Calculated properties

Al1 C1 Si1 Zr1 [R3m]; PBE; cell volume (hexagonal axes, Z = 3) 176.8 Å³
Ba1 Cl1 F1 [P4/nmm]; PBEsol; cell volume 134.9 Å³; number of atoms in the cell 6
Cr2Sn2S5 (chromium tin sulfide) [Cmcm]; r2SCAN+rVV10; cell volume 705.6 Å³; number of atoms in the cell 36
Al3GaN4 (aluminum gallium nitride) [P-43m]; MS0; cell volume 85.13 Å³; number of formula units Z 1
AgCu2Al4 intermetallic [I4mm]; PET-MAD-S 1.6 (machine-learned potential); cell volume (Z = 2) 205.0 Å³
ordered In0.75Al0.25Sb [Amm2]; HSE06; cell volume (16 atoms) 536.2 Å³
ScHfTaO6 (scandium hafnium tantalum oxide) [P42nm]; r2SCAN; cell volume (Z = 2) 217.4 Å³; volume per atom 12.08 Å³
WO2 (tungsten oxide) [I41/a]; PBEsol; cell volume 1058 Å³; number of formula units Z 32
Lu2Ti2O5Se2 [I4/mmm]; HSE06; cell volume 339.0 Å³; number of atoms in the cell 22
ZnLaPt intermetallic [P4/nmm]; r2SCAN; cell volume (6 atoms) 131.5 Å³
KFe3SiO7 [P3]; r2SCAN+U; cell volume (12 atoms) 151.1 Å³
marcasite FeTe2; r2SCAN; cell volume 127.0 Å³; number of atoms in the cell 6
Si2CGe [Cm]; GFN1-xTB (tight binding); cell volume 395.2 Å³; number of atoms in the cell 24
CrP4 (chromium phosphide) [C2/c]; PBEsol; cell volume (20 atoms) 289.4 Å³; volume per atom 14.47 Å³
Mn2 N1 Se1 [I-42d]; r2SCAN; cell volume (16 atoms) 263.7 Å³; volume per atom 16.48 Å³
ScBeC [P63/mmc]; PBE; cell volume (6 atoms) 61.14 Å³